{"compound": "K2(H6TeO6)(NO3)2·2H2O", "space_group": "P21/c", "method": "DFT (r2SCAN)", "unit cell volume [Å³]": 636.8, "number of atoms in the cell": 58, "volume per atom [Å³]": 10.98}
{"compound": "hexagonal antiperovskite SbBa3N", "method": "DFT (r2SCAN)", "cell volume V [Å³]": 332.7, "number of atoms in the cell": 10}
{"compound": "Ta4GaSe4S4", "space_group": "F-43m, #216", "method": "r²SCAN+SOC", "cell volume V [Å³]": 1099, "number of atoms in the cell": 52}
{"compound": "Ga3AlN3P", "space_group": "P3m1, #156", "method": "DFT (r2SCAN)", "unit cell volume [Å³]": 104.4, "number of atoms in the cell": 8, "volume per atom [Å³]": 13.05}
{"compound": "Te", "space_group": "Pm-3m, #221", "method": "DFT (LDA)", "cell volume [Å³]": 30.69, "number of atoms in the cell": 1}
{"compound": "diamond cubic Si", "space_group": "Fd-3m, #227", "method": "DFT (LDA)", "unit cell volume (8 atoms) [Å³]": 156.5}
{"compound": "SrHfO3", "space_group": "Pnma, #62", "method": "SevenNet-l3i5 (machine-learned potential)", "volume of the conventional unit cell [Å³]": 277.7, "number of atoms in the cell": 20, "volume per atom [Å³]": 13.88}
{"compound": "TiPd", "space_group": "P4/nmm, #129", "method": "EAM (force field)", "volume of the unit cell [Å³]": 66.74, "number of atoms in the cell": 4}